## hexagonal Zr6TiTe2 in P-62m
SevenNet-0 (machine-learned potential) results
unit-cell volume (9 atoms): 201.6 Å³

## orthorhombic KO in Cmce
WC results
unit-cell volume (16 atoms): 293.6 Å³
volume per atom: 18.35 Å³

## tetragonal Ba2Pt2ZnIn in P-4m2
DFT (r2SCAN) results
unit-cell volume: 160.0 Å³
number of atoms in the cell: 6

## Au3In5Sn in Imm2
DFT (r2SCAN) results
unit-cell volume (18 atoms): 431.4 Å³

## HfLiZn in P-6m2
PET-OMat-S (machine-learned potential) results
unit-cell volume (Z = 1): 51.06 Å³

## monoclinic NH4Co(HCO2)Cl2 in C2/c
r²SCAN+U+rVV10 results
unit-cell volume (48 atoms): 553.4 Å³

## YGaAlAs3 in C2221
hybrid DFT (HSE06) results
unit-cell volume: 632.6 Å³
number of formula units Z: 4

## trigonal Sb4TeSe3Br4 in P3m1
SCAN+rVV10 results
unit-cell volume (Z = 1): 369.2 Å³

## tetragonal NiZr2N2 in I4/mmm
DFT (r2SCAN) results
unit-cell volume (10 atoms): 120.7 Å³

## perovskite CuSeO3 in Pnma
r²SCAN+U results
unit-cell volume: 234.4 Å³
number of atoms in the cell: 20

## tetragonal SrPbO2 in P4/mmm
DFT (r2SCAN) results
unit-cell volume (Z = 1): 69.63 Å³

## tetragonal HfPd2Ag in I4/mmm
DFT (r2SCAN) results
unit-cell volume (8 atoms): 131.5 Å³